Calculated properties

Crystal, Space group, Functional, r2SCAN gap without SOC [eV]
Br2 F1 Rb1, "P4/mmm, No. 123", r2SCAN, 1.81
F2 K2 O5 Pa2, "I4/mmm, No. 139", r2SCAN, 3.16
Ag1 Bi1 S4 Sr2, "P2/m, No. 10", r2SCAN, 1.27
C13H11BrO2S, P-1, r2SCAN, 3.25